With DFT (r2SCAN), we obtain for L21 AlCu2Ti (+1.6% biaxial strain parallel to (001)) a lowest ω_opt(Γ) (< 0 if imaginary) of 139.9 cm-1.